Formula, Symmetry, Theory, Total spin moment per formula unit [μB]
Ba3CrS5, P63/mcm, r2SCAN meta-GGA, 0.25